{"compound": "rock-salt titanium carbide", "system": "[111] axis strained uniaxially by +1%", "method": "HISS", "N(E) within ~0.2 eV of EF [states/eV per atom]": 0.082, "ΔE vs. the undeformed cell [meV/atom]": 1.594, "axial stress under uniaxial loading (tensile positive) [GPa]": 5.313}
{"compound": "W2SO5", "space_group": "P4mm", "method": "HSE06", "directionally averaged hole effective mass (harmonic mean) [m_0]": 1.597, "Γ-point frequency of the computational cell's topmost phonon branch [cm⁻¹]": 1087}
{"compound": "triclinic niobium oxide arsenate", "space_group": "#2", "system": "temperature: 300", "method": "Boltzmann equation in PET-MAD, on a structure that the potential relaxed and DFT didn't", "direction-averaged lattice thermal conductivity at 300 K from the phonon BTE with a machine-learning interatomic potential [W m⁻¹ K⁻¹]": 14.09, "lattice thermal conductivity along the most conductive direction at 300 K from the Boltzmann transport equation with a machine-learned potential [W m⁻¹ K⁻¹]": 18.55, "lattice contribution to the thermal conductivity at 300 K, minimized over direction (Boltzmann equation, ML interatomic potential) [W m⁻¹ K⁻¹]": 10.87, "MLIP-based Boltzmann-transport lattice thermal conductivity anisotropy (highest/lowest direction) at 300 K": 1.71, "average isotopically pure lattice thermal conductivity at 300 K (BTE, machine-learning potential) [W m⁻¹ K⁻¹]": 14.10, "mean relative phonon linewidth at 300 K (BTE, machine-learning potential) [%]": 1.10}
{"compound": "Ba0.5Sr0.5Hf0.5Sn0.5O3/Ba0.5Sr0.5ZrO3 on Ba0.5Sr0.5Hf0.5Sn0.5O3(001)", "method": "a dielectric-dependent hybrid+SOC", "remark": "this method failed a lab check: barrier for electrons", "conduction band discontinuity ΔEc (positive if higher in Ba0.5Sr0.5ZrO3) [eV]": -0.992}
{"compound": "orthorhombic Mg7Si2B10", "space_group": "#31", "method": "r2SCAN", "cell volume per atom [Å³/atom]": 11.3}
{"compound": "rhombohedral Ge3Te4", "space_group": "#166", "method": "HSE06", "calculated bandgap energy [eV]": 0.00}
{"compound": "Ni3PaO6", "space_group": "R3", "method": "r²SCAN+U", "3d-projected electron count per Ni site in the occupied bands": 8.1, "centroid of the occupied Ni 3d PDOS (E_VBM = 0) [eV]": -3.15, "6d-projected electron count per Pa site in the occupied bands": 1.6, "centroid of the occupied Pa 6d PDOS (E_VBM = 0) [eV]": -4.30, "5f-projected electron count per Pa site in the occupied bands": 1.5, "centroid of the occupied Pa 5f PDOS (E_VBM = 0) [eV]": -2.40}
{"compound": "RbHg2", "space_group": "Imma", "method": "r2SCAN", "optical absorption per unit volume of a small spherical particle in water between 400 and 700 nm [μm²/μm³]": 12, "optical absorption per unit volume of a small spherical particle in water between 700 and 1350 nm [μm²/μm³]": 22}
{"compound": "rhombohedral Sc6TeO12", "space_group": "#148", "method": "r2SCAN", "D_calc [g/cm3]": 4.54, "formation energy with respect to competing phases [meV/atom]": -23, "cohesive energy per atom [eV atom⁻¹]": 6.51}
{"compound": "CoAlCl6", "system": "germanium incorporated on the cobalt sublattice in a sheet, 1 out of 4", "method": "r2SCAN", "remark": "doubtful: the cells may be in different spin or electronic states, so their differences needn't come from the stated change", "substitution energy E_sub [eV]": 0.59}
{"compound": "baddeleyite-type tantalum oxynitride", "system": "neutral oxygen vacancy, oxygen chemical potential at its upper limit", "method": "r2SCAN", "unrelaxed formation energy E_f [eV]": 6.01, "change in net magnetic moment [Bohr magnetons]": 0.0}
{"compound": "tetragonal Mg4Mn4Si3Ge", "space_group": "#107", "system": "[110] axis strained uniaxially by +1.5%", "method": "PET-OMat-S (machine-learned potential)", "remark": "not the ground state", "ΔE vs. the undeformed cell [meV/atom]": 1.031, "axial stress under uniaxial loading (tensile positive) [GPa]": 1.434}
{"compound": "tetragonal HfNi12Zn2Ga", "space_group": "#123", "method": "r2SCAN", "DOS at EF with SOC [per eV per atom]": 0.57}
{"compound": "UBi2", "space_group": "P4/nmm", "system": "(100) surface, 4.4 Å film", "method": "PET-OMat-S (machine-learned potential)", "remark": "not the ground state", "E_surf [J/m^2]": 0.64}
{"compound": "tetragonal Ba8Al", "space_group": "#139", "method": "r2SCAN", "stiffness matrix element C11 [GPa]": 10.8, "stiffness matrix element C12 [GPa]": 7.7, "stiffness matrix element C13 [GPa]": 6.9, "stiffness matrix element C33 [GPa]": 18.9, "stiffness matrix element C44 [GPa]": 9.5, "stiffness matrix element C66 [GPa]": 8.4}
{"compound": "orthorhombic Mo2Co5Rh", "space_group": "#38", "system": "ε_biax = +3% in the (010) plane", "method": "r2SCAN", "N(E) within ~0.2 eV of EF [states/eV per atom]": 0.623, "degree of spin polarisation around EF [%]": 13.67, "maximum local spin moment [Bohr magnetons]": 1.112}